Calculated properties

FeSi4P4 [P1] | r2SCAN+rVV10 | E_form -0.3 eV/atom